Task: estimate the r2SCAN+D4 result for 1T-TiTe2 (P-3m1).
Answer: unit cell volume (Z = 1) 83.07 Å³

Q: What does r2SCAN+rVV10 give for hexagonal Ba-Bi compound Ba₅Bi₃ (P6₃/mcm, hexagonal)?
A: The unit cell volume (Z = 2) is 705.9 Å³.

Q: What does PBEsol give for tetragonal Ti-Co-Ni-Al compound Ti₂Co₃NiAl₆ (I4mm, tetragonal)?
A: The unit cell volume is 307.7 Å³ and the number of formula units Z is 2.

Task: estimate the rev-vdW-DF2 result for Li2CuGe (P63/mmc).
Answer: unit cell volume 123.4 Å³, number of atoms in the cell 8 and volume per atom 15.42 Å³